{"compound": "Ba₂IrPdIn₄", "space_group": "Amm2, orthorhombic", "method": "PET-OMat-S (machine-learned potential)", "cell volume (16 atoms) [Å³]": 440.8}
{"compound": "Be₂Sn₂As₃P", "space_group": "C2, monoclinic", "method": "hybrid DFT (HSE06)", "cell volume (16 atoms) [Å³]": 343.5, "volume per atom [Å³]": 21.47}
{"compound": "CsRbPdCl₆", "space_group": "F4̄3m, cubic", "method": "PET-MAD-S 1.6 (machine-learned potential)", "cell volume [Å³]": 1049, "number of formula units Z": 4}
{"compound": "Li₂TaNbO₆", "space_group": "R3, rhombohedral", "method": "MACE-MPA-0 (machine-learned potential)", "cell volume (hexagonal axes) [Å³]": 350.7, "number of formula units Z": 3}